Computed values

* vacancy-ordered double perovskite Rb₂SeBr₆: SCAN unit-cell volume 1176 Å³, number of formula units Z 4